{"compound": "amorphous La18.18Hf18.18O63.64 (at.%)", "system": "Ru on the Hf site, mean over sites", "method": "HSE06", "remark": "this method missed its lab check; a learned potential made the glass", "vertical trap level above the valence band edge for q = -2 → -1 [eV]": 2.30, "vertical charge transition level below the CBM, charge -2 to -1 [eV]": 3.03}
{"compound": "amorphous La20Al20O60 (at.%)", "system": "C on the O site, mean over sites", "method": "HSE06", "remark": "this method missed its lab check; a learned potential made the glass", "vertical trap level above the valence band edge for q = 0 → +1 [eV]": 2.06, "vertical charge transition level below the CBM, charge 0 to +1 [eV]": 3.21, "vertical trap level above the valence band edge for q = -1 → 0 [eV]": 1.91, "vertical charge transition level below the CBM, charge -1 to 0 [eV]": 3.36, "vertical trap level above the valence band edge for q = -1 → -2 [eV]": 4.73, "vertical charge transition level below the CBM, charge -1 to -2 [eV]": 0.53}